Simulation summary

| formula | space group | case | theory | result |
|---|---|---|---|---|
| CsTl₂TiI₆ | P1, No. 1 | - | r²SCAN+U+rVV10 | calculated E_g^dir 1.61 eV; calculated band gap with SOC 1.41 eV |
| Ca₃Cu₂Sn₄ | C2/m, No. 12 | - | DFT-r2SCAN | unscreened free-electron (Drude) plasma energy 3.75 eV; minimum unscreened ħω_p over polarizations 2.39 eV; ħω of the lowest plasmon 12.67 eV; fraction of incident sunlight absorbed by an opaque specimen 50 %; T_vis of a 10 nm film 26 %; hyperbolic window width 0.00 eV |
| spinel magnesium gallate | Fd3̄m, No. 227 | hole transport | r²SCAN+SOC | thermoelectric power at 300 K and a carrier density of 1e+18 cm⁻³ 807 μV K⁻¹; thermoelectric power at 300 K and a carrier density of 1e+19 cm⁻³ 609 μV K⁻¹; thermoelectric power at 300 K and a carrier density of 1e+20 cm⁻³ 414 μV K⁻¹; thermoelectric power at 300 K and a carrier density of 1e+21 cm⁻³ 240 μV K⁻¹ |
| Sc₄PtAu₃ | Pmmm, No. 47 | - | DFT-r2SCAN | ε″ (interband, 0.5 eV) 46; ε″ (interband, 0.75 eV) 21; ε″ (interband, 1 eV) 11; ε″ (interband, 1.25 eV) 6.3; ε″ (interband, 1.5 eV) 5.8; ε″ (interband, 2 eV) 4.9 |
| Ba₆P₂NBr₃ | C2/m, No. 12 | - | DFT-HSE06 | calculated electronic band gap 1.92 eV |
| CaHgF₄ | P4/mmm, No. 123 | - | HSE12s | strong-absorption edge at α = 10 × 10⁴ cm⁻¹ 6.230 eV; reflectance at 589 nm 4.763 %; real refractive index (589 nm) 1.558; extinction coefficient at 589 nm 0.000; real refractive index (193 nm) 1.881; extinction coefficient at 193 nm 0.215 |
| Cs₂HgSiTe₄ | P1̄, No. 2 | - | DFT-HSE06 | calculated E_g^dir 2.09 eV |
| ZrPdGe | P6₃mc, No. 186 | - | PET-OMAD-S (machine-learned potential) | Hill shear modulus 57.90 GPa; VRH-averaged elastic modulus E 152.5 GPa; total-energy difference E − E_Pnma 93.23 meV per atom; Poisson's ratio ν_H in the Hill approximation 0.317; polycrystalline P-wave velocity 5.000 km/s; transverse sound velocity v_t of the polycrystalline aggregate 2.587 km/s |
| AgCuIn₂Te₄ | I4̄2m, No. 121 | Cd incorporated on the Ag sublattice, 1 of 4 replaced | PET-OMAD-S (machine-learned potential) | substitution energy E_sub -0.31 eV |
| In5Ga2Bi2 | Cmce | - | r²SCAN+rVV10 | g(E_F) 0.46 per eV per atom |
| rubidium tetrabromoaurate | P2₁/c, No. 14 | O incorporated on the Br sublattice, reduced coordinates (0.46, 0.7, 0.33), position 4e | DFT-HSE06 | ε(+1/0) − E_v 1.42 eV; E_c − ε(+1/0) 1.02 eV; ε(0/-1) − E_v 1.95 eV; E_c − ε(0/-1) 0.48 eV |
| Nb₂CoAl₃ | P4₃32, No. 212 | - | DFT-r2SCAN | K_0 175 GPa |